Computed values

PrSF (space group No. 129), absolute temperature 600 K; r²SCAN; median free path ℓ of the phonons that carry heat: 12 nm; median group velocity of heat-carrying phonons: 2.8 km s⁻¹; median lifetime of heat-carrying phonons: 3.8 ps
Sb2AsSe2 (space group No. 12); r²SCAN + SOC (remark: The undoped crystal's own electrons and holes change the coefficient by 10 μV/K or more up to 10¹⁹ per cm³ at 300 K, up to 10¹⁹ at 600 K and up to 10²⁰ at 900 K, and the second set's often at heavier doping and lower temperature too. Those values, of which some even have their sign reversed, hang on the gap, and on giving electrons and holes the same relaxation time. r2SCAN usually makes a gap too narrow. HSE06 gives these bands a gap of 0.29 eV); equilibrium electron-hole pair density of the undoped crystal at 300 K: 8.5e+17 cm^-3; equilibrium electron-hole pair density of the undoped crystal at 600 K: 7.1e+18 cm^-3; equilibrium electron-hole pair density of the undoped crystal at 900 K: 2.1e+19 cm^-3
Ga2Te3(021) slab (space group No. 9); r²SCAN+rVV10; surface formation energy: 0.5 J/m2
La2BiCuSe5 (space group No. 36); HSE06; theoretical minimum vertical gap between the valence and conduction bands: 1.20 eV; theoretical band gap in the presence of spin-orbit coupling: 0.52 eV; theoretical minimum direct band gap with spin-orbit coupling: 0.55 eV
GdVOSe2 (space group No. 12); r²SCAN; gadolinium 5d occupation number per atom: 1.3; occupied Gd 5d band centre relative to EF: -4.29 eV; gadolinium 4f occupation number per atom: 7.1; occupied Gd 4f band centre relative to EF: -5.42 eV; vanadium 3d occupation number per atom: 3.5; occupied V 3d band centre relative to EF: -2.15 eV
Sc7CoCl12 (space group No. 148), Ca replacing Sc (next to 5 Cl and 1 Co), 1-in-14 replacement; HSE06; theoretical maximum bandgap in the neighbourhood of the Fermi energy: 0.694 eV; theoretical highest occupied to lowest unoccupied eigenvalue gap: 0.694 eV; M_tot per cell: 1 μ_B; maximum local spin moment: 0.811 μ_B
KAl2(PO4)2F·4H2O (space group Pba2); r²SCAN+rVV10; theoretical minimum vertical gap between the valence and conduction bands: 5.73 eV
ScOF (space group No. 59); vdW-DF (remark: doubtful); electron effective mass m*: 1.94 m₀
InSiAsO6 (space group P-31c); HSE06; theoretical E_gap: 4.8 eV
TaRh3 deposited on ZnO (10-10); r²SCAN with HSE06 band edges (remark: this method failed its lab check); Schottky barrier to the conduction band: 0.02 eV; Schottky barrier to the valence band: 2.48 eV
Y8GeSe3S4 (space group No. 166); r²SCAN; Y 4d projected DOS at the Fermi level (states/eV per Y atom): 0.64; Ge 4s projected DOS at the Fermi level (states/eV per Ge atom): 0.004; Ge 4p projected DOS at the Fermi level (states/eV per Ge atom): 0.13; Se 4p projected DOS at the Fermi level (states/eV per Se atom): 0.081; S 3p projected DOS at the Fermi level (states/eV per S atom): 0.057
rhombohedral AlF3 (10-11)/trigonal AlPO4 (0001) interface, coincidence cell 2; r²SCAN+rVV10; shortest interatomic distance across the interface: 1.72 angstrom